Computed values

| Compound | Theory | Ideal work of separation [J m-2] | Minimum interfacial distance [angstrom] | V_CPD [eV] |
|---|---|---|---|---|
| Cu3Sn(021) covered by TiB(101) | r2SCAN+rVV10 | 3.37 | 2.16 | -0.60 |